First-principles data

Q: What does r2SCAN+rVV10 give for CuGaSe$_{2}$(103) covered by Ag$_{2}$O$_{3}$(010)?
A: The ideal work of separation is 2.97 J m⁻², the shortest film–substrate distance is 1.68 Å and the interfacial dipole shift is 0.639 eV.

Task: estimate the r2SCAN+rVV10 result for FeRh(111) covered by SrSn$_{2}$As$_{2}$(0001).
Answer: ideal work of separation 2.78 J m⁻², shortest film–substrate distance 2.59 Å and contact potential V$_{c}$ -0.942 eV

Task: estimate the r2SCAN+rVV10 result for cubic CdS(110) covered by hexagonal Co(0001) (remark: this method failed a lab check: work of separation).
Answer: ideal work of separation 1.55 J m⁻²

Q: What does r2SCAN+rVV10 give for PrN(100) covered by Si$_{3}$Ge(112) [diamond structure (110)]?
A: The ideal work of separation is 1.41 J m⁻², the shortest film–substrate distance is 1.74 Å and the interfacial dipole shift is 2.17 eV.

Q: What does r2SCAN+rVV10 give for the Cu(001)/Sn-terminated 211 MAX-type Zr$_{2}$SnC(0001) interface?
A: The ideal work of separation is 2.64 J m⁻², the work of adhesion (lesser of the work of separation and twice the metal surface energy) is 2.64 J m⁻², the contact angle θ is 72 degrees and the vertical distance across the interface is 2.20 Å.

Task: estimate the r2SCAN+rVV10 result for Sc$_{2}$Si$_{2}$O$_{7}$(110) covered by GaP(110).
Answer: ideal work of separation 0.469 J m⁻², shortest film–substrate distance 2.12 Å and interfacial dipole shift 0.742 eV

Q: What does r2SCAN+rVV10 give for Pm-3m LaPd3(111) on P63/mmc Zr(0001)?
A: The ideal work of separation is 3.20 J m⁻², the shortest film–substrate distance is 2.65 Å and the contact potential V$_{c}$ is -0.752 eV.

Task: estimate the r2SCAN+rVV10 result for Li$_{2}$O(111) covered by MgAl$_{2}$Se$_{4}$(0001).
Answer: ideal work of separation 0.241 J m⁻², shortest film–substrate distance 2.82 Å and interfacial dipole shift 0.0909 eV

Task: estimate the r2SCAN+rVV10 result for MgTe$_{2}$O$_{5}$(010) covered by V$_{2}$O$_{5}$(001).
Answer: ideal work of separation 0.447 J m⁻², shortest film–substrate distance 2.05 Å and interfacial dipole shift 1.20 eV

Q: What does r2SCAN+rVV10 give for P-4m2 AlInAs2(100) [zincblende (110)] on P-421m BaS3(001)?
A: The ideal work of separation is 0.85 J m⁻², the shortest film–substrate distance is 2.19 Å and the interfacial dipole shift is 0.32 eV.

Task: estimate the r2SCAN+rVV10 result for GaAs(110) covered by MgO(100).
Answer: ideal work of separation 0.30 J m⁻², shortest film–substrate distance 3.05 Å and interfacial dipole shift -0.10 eV

Task: estimate the r2SCAN+rVV10 result for Cu$_{3}$AsS$_{4}$(110) covered by 4H SiC(10$\bar{1}$0).
Answer: ideal work of separation 2.07 J m⁻², shortest film–substrate distance 1.84 Å and interfacial dipole shift 0.01 eV